Calculated properties

| crystal | symmetry | case | functional | remark | result |
|---|---|---|---|---|---|
| tetragonal Bi2ZnO6 | P4_2/mnm | - | r2SCAN meta-GGA | - | volume per atom 12.8 Å³/atom |
| monoclinic AgHg2InS4 | Cm | - | r2SCAN meta-GGA | - | bulk modulus B_0 55 GPa |
| tetragonal AgAlSiSe4 | I-4 | - | r2SCAN+rVV10 shifted to the HSE06 gap | - | n(E ⊥ c) at 589 nm 2.69; real part of the refractive index for E ∥ c at 589 nm 2.64 |
| monoclinic Ba12V4O19 | C2/m | - | HSE06 hybrid DFT | - | calculated band-gap energy 0.00 eV |
| BiOBr (001)/LaSF (001) heterointerface, fit 3 | - | - | r2SCAN+rVV10 with HSE06 band edges | - | valence band step from LaSF to BiOBr -1.08 eV; conduction band step from LaSF to BiOBr -0.636 eV |
| InI (010)/SnO2 (100) heterointerface | - | - | r2SCAN+rVV10 with HSE06 band edges | - | valence band step from SnO2 to InI 3.37 eV; conduction band step from SnO2 to InI 1.93 eV |
| trigonal KLiPuCl6 | P-31c | - | r2SCAN+rVV10 | - | minimum Li–Cl interatomic distance 2.56 Å; minimum Pu–Cl interatomic distance 2.60 Å; minimum K–Cl interatomic distance 3.08 Å |
| monoclinic Ti2Mo2C3 | C2/m | - | r2SCAN meta-GGA | - | absolute value of the nuclear quadrupole coupling constant of molybdenum 1.11 MHz; highest Mo NQR frequency 0.322 MHz |
| NiIrP | Pnma | - | r2SCAN meta-GGA | - | bulk modulus B_0 136 GPa |
| cubic Hg3Se2Cl2 | I2_13 | Cl-site vacancy (V_Cl), in the growth that favours it most | r2SCAN+rVV10 with HSE06 band edges | - | formation energy ΔE_f with the Fermi level at the center of the bandgap 0.11 eV |
| amorphous B30Al29Ge29Si12 oxide | - | - | r2SCAN with HSE06's shift | a learned potential made the glass | calculated optical gap E_opt from Tauc extrapolation 5.268 eV; refractive index n at λ = 633 nm 1.569 |
| tetragonal ScRh4In3 (101) surface | I4/mmm | a half layer of Rh termination above In, Rh, In, Rh and Sc and, on the other side, a half layer of Rh termination above In, Rh and Sc | r2SCAN meta-GGA | - | average surface energy 1.68 J m-2; mean direction-averaged surface stress (tensile positive) 2.2 N/m |
| monoclinic cesium dimolybdate (Cs2Mo2O7) | C2/m | - | r2SCAN+rVV10 | - | minimum Mo–O interatomic distance 1.73 Å; minimum Cs–O interatomic distance 2.97 Å |
| LiScNiSn | F-43m | - | WC | without LO-TO splitting | top zone-centre optical mode 426 cm⁻¹ |
| monoclinic Ca2Pd2P | C2/c | - | r2SCAN meta-GGA | - | average partial charge on calcium by Bader partitioning 1.37 e; average partial charge on palladium by Bader partitioning -0.87 e; average partial charge on phosphorus by Bader partitioning -1.00 e |
| rhombohedral TiVO3 | R3c | - | vdW-DF-cx | not the ground state | largest atomic spin magnetic moment 2.022 μB |